Formula	Space group	Method	Result
CuSc₂Ge₂	P4/mbm	r2SCAN	imaginary part of the dielectric constant due to interband transitions at 3 eV 11; imaginary part of the dielectric constant due to interband transitions at 5 eV 10
Pd2Pt5Ga	Pbam	r2SCAN	imaginary part of the dielectric constant due to interband transitions at 0.5 eV 153; imaginary part of the dielectric constant due to interband transitions at 0.75 eV 103; imaginary part of the dielectric constant due to interband transitions at 1 eV 66; imaginary part of the dielectric constant due to interband transitions at 1.25 eV 48; imaginary part of the dielectric constant due to interband transitions at 1.5 eV 36; imaginary part of the dielectric constant due to interband transitions at 2 eV 23
YMg15	P-6m2	r2SCAN	imaginary part of the dielectric constant due to interband transitions at 3 eV 4.6; imaginary part of the dielectric constant due to interband transitions at 5 eV 1.0
NiTaHf₂	P4/mmm	r2SCAN	imaginary part of the dielectric constant due to interband transitions at 3 eV 12; imaginary part of the dielectric constant due to interband transitions at 5 eV 11
HfSe	P6̄m2	r2SCAN	imaginary part of the dielectric constant due to interband transitions at 0.5 eV 18; imaginary part of the dielectric constant due to interband transitions at 0.75 eV 15; imaginary part of the dielectric constant due to interband transitions at 1 eV 15; imaginary part of the dielectric constant due to interband transitions at 1.25 eV 16; imaginary part of the dielectric constant due to interband transitions at 1.5 eV 17; imaginary part of the dielectric constant due to interband transitions at 2 eV 20
InBa₃	P6₃/mmc	r2SCAN	imaginary part of the dielectric constant due to interband transitions at 3 eV 9.5; imaginary part of the dielectric constant due to interband transitions at 5 eV 2.9
NiMo₂Ti₂	I4/mmm	r2SCAN	imaginary part of the dielectric constant due to interband transitions at 0.5 eV 83; imaginary part of the dielectric constant due to interband transitions at 0.75 eV 69; imaginary part of the dielectric constant due to interband transitions at 1 eV 49; imaginary part of the dielectric constant due to interband transitions at 1.25 eV 39; imaginary part of the dielectric constant due to interband transitions at 1.5 eV 34; imaginary part of the dielectric constant due to interband transitions at 2 eV 34
RuCoVMg	F4̄3m	r2SCAN	imaginary part of the dielectric constant due to interband transitions at 0.5 eV 57; imaginary part of the dielectric constant due to interband transitions at 0.75 eV 44; imaginary part of the dielectric constant due to interband transitions at 1 eV 39; imaginary part of the dielectric constant due to interband transitions at 1.25 eV 38; imaginary part of the dielectric constant due to interband transitions at 1.5 eV 39; imaginary part of the dielectric constant due to interband transitions at 2 eV 46
Ga₅NiZr	P4/mmm	r2SCAN	imaginary part of the dielectric constant due to interband transitions at 3 eV 22; imaginary part of the dielectric constant due to interband transitions at 5 eV 9.8
Ga₃Zr₄Ge	Pmm2	r2SCAN	imaginary part of the dielectric constant due to interband transitions at 0.5 eV 22; imaginary part of the dielectric constant due to interband transitions at 0.75 eV 25; imaginary part of the dielectric constant due to interband transitions at 1 eV 21; imaginary part of the dielectric constant due to interband transitions at 1.25 eV 17; imaginary part of the dielectric constant due to interband transitions at 1.5 eV 17; imaginary part of the dielectric constant due to interband transitions at 2 eV 17
CaAg	Pnma	r2SCAN	imaginary part of the dielectric constant due to interband transitions at 3 eV 2.8; imaginary part of the dielectric constant due to interband transitions at 5 eV 2.7
Y3Pd2Ga4	C2/m	r2SCAN	imaginary part of the dielectric constant due to interband transitions at 3 eV 10; imaginary part of the dielectric constant due to interband transitions at 5 eV 8.4
Sn₃InCu₄Sr₂	P4̄m2	r2SCAN	imaginary part of the dielectric constant due to interband transitions at 3 eV 9.3; imaginary part of the dielectric constant due to interband transitions at 5 eV 5.5
Ir₄Th₂LiSi₃	P4̄m2	r2SCAN	imaginary part of the dielectric constant due to interband transitions at 3 eV 19; imaginary part of the dielectric constant due to interband transitions at 5 eV 9.7
Ga₅Rh₃Y₂	Ibam	r2SCAN	imaginary part of the dielectric constant due to interband transitions at 0.5 eV 60; imaginary part of the dielectric constant due to interband transitions at 0.75 eV 39; imaginary part of the dielectric constant due to interband transitions at 1 eV 31; imaginary part of the dielectric constant due to interband transitions at 1.25 eV 26; imaginary part of the dielectric constant due to interband transitions at 1.5 eV 21; imaginary part of the dielectric constant due to interband transitions at 2 eV 17
Nb2MoRh	P4/mmm	r2SCAN	imaginary part of the dielectric constant due to interband transitions at 3 eV 21; imaginary part of the dielectric constant due to interband transitions at 5 eV 16
Y5Ru2Sb	I4/mcm	r2SCAN	imaginary part of the dielectric constant due to interband transitions at 3 eV 14; imaginary part of the dielectric constant due to interband transitions at 5 eV 7.3
Ca4Ni2Ga3	C2/m	r2SCAN	imaginary part of the dielectric constant due to interband transitions at 3 eV 7.7; imaginary part of the dielectric constant due to interband transitions at 5 eV 4.2
Cu₂PdMg₃	P3̄m1	r2SCAN	imaginary part of the dielectric constant due to interband transitions at 3 eV 5.5; imaginary part of the dielectric constant due to interband transitions at 5 eV 4.5
Ti₂N	P3̄m1	r2SCAN	imaginary part of the dielectric constant due to interband transitions at 3 eV 12; imaginary part of the dielectric constant due to interband transitions at 5 eV 9.2
CoHf₂Sc	Pnma	r2SCAN	imaginary part of the dielectric constant due to interband transitions at 0.5 eV 75; imaginary part of the dielectric constant due to interband transitions at 0.75 eV 37; imaginary part of the dielectric constant due to interband transitions at 1 eV 35; imaginary part of the dielectric constant due to interband transitions at 1.25 eV 35; imaginary part of the dielectric constant due to interband transitions at 1.5 eV 27; imaginary part of the dielectric constant due to interband transitions at 2 eV 23
NbHfS₄	C2/m	r2SCAN+rVV10	imaginary part of the dielectric constant due to interband transitions at 3 eV 5.7; imaginary part of the dielectric constant due to interband transitions at 5 eV 8.6
BaCaSn6	P-6m2	r2SCAN	imaginary part of the dielectric constant due to interband transitions at 3 eV 16; imaginary part of the dielectric constant due to interband transitions at 5 eV 5.6
La₅Se₆	C2/m	r2SCAN+rVV10	imaginary part of the dielectric constant due to interband transitions at 0.5 eV 7.2; imaginary part of the dielectric constant due to interband transitions at 0.75 eV 13; imaginary part of the dielectric constant due to interband transitions at 1 eV 4.1; imaginary part of the dielectric constant due to interband transitions at 1.25 eV 1.9; imaginary part of the dielectric constant due to interband transitions at 1.5 eV 1.3; imaginary part of the dielectric constant due to interband transitions at 2 eV 1.7